Computed values

At the DFT (r2SCAN) level, amorphous N40Si36W24 (remark: a learned potential made the glass; the alloy has partly unmixed) shows a S_vib(300 K) of 2.14 k_B per atom and a ZPVE of 78.9 meV/atom.

According to PBEsol+DMFT, tetragonal La2Ni4AuSb3 (P-4m2) has a Sommerfeld coefficient γ of 12.92 mJ/(mol K²).

At the PBEsol+DMFT level, tetragonal Co2PtNi2Al5 (P4mm) (P4mm order with 27% unlike pairs) shows a Sommerfeld coefficient γ of 13.88 mJ/(mol K²).

At the DFT (r2SCAN) level, tetragonal beryllium selenide (BeSe) (P42/mnm) shows a phonon entropy S_ph(50 K) of 3.4 J/(mol K), a phonon entropy S_ph(100 K) of 12.6 J/(mol K), a phonon entropy S_ph(200 K) of 30.4 J/(mol K), a phonon entropy S_ph(298 K) of 45.0 J/(mol K), a phonon entropy S_ph(600 K) of 75.8 J/(mol K) and a phonon entropy S_ph(1000 K) of 100.2 J/(mol K).